Simulation summary

## RaAg2SiS4 in I222
DFT (r2SCAN) results
formation enthalpy: -1.04 eV/atom

## Ca2CdAs2 in Cmc21
rev-vdW-DF2 results
formation enthalpy: -0.94 eV/atom

## TaPt2S2Se4 in P3m1
rev-vdW-DF2 results
formation enthalpy: -0.55 eV/atom

## SrRh3Si2 in Imma
DFT (r2SCAN) results
formation enthalpy: -0.95 eV/atom

## Ir3Al5 in P2/m
MS-PBEl results
formation enthalpy: -0.55 eV/atom

## ScCuZn11 in C2/m
DFT (r2SCAN) results
formation enthalpy: -0.18 eV/atom

## Ca2GaIO6 in R3
SevenNet-0 (machine-learned potential) results
formation enthalpy: -1.86 eV/atom

## Ba3CaNi in Pm-3m
DFT (r2SCAN) results
formation enthalpy: 0.06 eV/atom

## Ag3MnF6 in P21/c
r²SCAN+U results
formation enthalpy: -1.84 eV/atom

## Na2TiMn2As2O2 in I4/mmm
DFT (r2SCAN) results
formation enthalpy: -1.54 eV/atom

## Ca3Cu3Ga6SnSi2 in C2
DFT (r2SCAN) results
formation enthalpy: -0.38 eV/atom

## AgCdInSe3 in Cm
DFT-PBEsol results
formation enthalpy: -0.42 eV/atom